Simulation summary

ε-dititanium nitride (Ti2N) in P4₂/mnm was studied in PBEsol+DMFT, where its electronic specific heat coefficient equals 4.392 mJ/(mol K²).